Computed values

Formula  Theory  Arrhenius barrier E_act for O diffusion at a vacancy fraction of 2% on O sites, by MD with a DFT-corrected force field [eV]  log₁₀ of the oxygen self-diffusion coefficient (or its upper limit) from molecular dynamics with a DFT-corrected interatomic potential at 1200 K with 2% of O sites vacant [cm²/s]  Logarithm of the oxygen ion conductivity (or its upper limit) at 1200 K with 2% vacancies on the oxygen sublattice [log₁₀ of S/cm]
fergusonite-type NdTaO4  PET-OMat corrected by r²SCAN, by classical dynamics  0.56  -7.06  -1.68